Calculated properties

At the r2SCAN meta-GGA level, NiPd6Zn2 (space group P42/mnm) shows a nearest neighbours (Ni–Pd) of 2.53 Å and a nearest neighbours (Pd–Zn) of 2.61 Å.
At the r²SCAN+U level, Fr2RbV3F12 (space group R-3) shows a nearest neighbours (V–F) of 1.88 Å, a nearest neighbours (Rb–F) of 2.77 Å and a nearest neighbours (Fr–F) of 3.03 Å.
At the r2SCAN meta-GGA level, TiPdZn6 (space group Amm2) shows a nearest neighbours (Zn–Zn) of 2.61 Å, a nearest neighbours (Pd–Zn) of 2.68 Å and a nearest neighbours (Ti–Zn) of 2.68 Å.
According to r²SCAN+rVV10, BaRuCl6 (space group C2/c) has a nearest neighbours (Ru–Cl) of 2.30 Å and a nearest neighbours (Ba–Cl) of 3.17 Å.
According to r2SCAN meta-GGA, Sc4Rh2Cu3 (space group C2/m) has a nearest neighbours (Cu–Cu) of 2.53 Å, a nearest neighbours (Sc–Cu) of 2.68 Å and a nearest neighbours (Sc–Rh) of 2.68 Å.
According to r2SCAN meta-GGA, Li3AgU3Se8 (space group R-3m) has a nearest neighbours (Li–Se) of 2.81 Å, a nearest neighbours (U–Se) of 2.81 Å and a nearest neighbours (Ag–Se) of 2.90 Å.
At the r²SCAN+rVV10 level, C16H8F4I2N2O2 (space group P-1) shows a nearest neighbours (C–H) of 1.08 Å, a nearest neighbours (O–N) of 1.29 Å, a nearest neighbours (C–F) of 1.34 Å, a nearest neighbours (C–C) of 1.37 Å and a nearest neighbours (C–I) of 2.09 Å.
According to r2SCAN meta-GGA, RbK2CoH6 (space group Fm-3m) has a nearest neighbours (Co–H) of 1.55 Å, a nearest neighbours (Rb–H) of 2.60 Å and a nearest neighbours (K–H) of 2.98 Å.